Calculated properties

We ran r²SCAN on monoclinic CrMo8W2 in No. 12 and found that its bulk modulus K is 257 GPa.

When hexagonal Al2Ni3Y in No. 191 is calculated with r²SCAN, the bulk modulus K is 136 GPa.

When ScHf4P5 in R-3m is calculated with r²SCAN, the bulk modulus K is 140 GPa.

We ran r²SCAN+rVV10 on orthorhombic Sn3CuBa2 in No. 69 and found that its bulk modulus K is 44 GPa.